We ran r2SCAN+SOC on hole transport in Rb<sub>2</sub>(OH)Br [P2<sub>1</sub>/m] (remark: The holes are so heavy that they may hop rather than move in bands, which the calculation assumes) and found that its Seebeck coefficient at 900 K and a carrier concentration of 1e+18 cm⁻³ is 898 μV/K, its Seebeck coefficient at 900 K and a carrier concentration of 1e+19 cm⁻³ is 700 μV/K, its Seebeck coefficient at 900 K and a carrier concentration of 1e+20 cm⁻³ is 501 μV/K and its Seebeck coefficient at 900 K and a carrier concentration of 1e+21 cm⁻³ is 301 μV/K.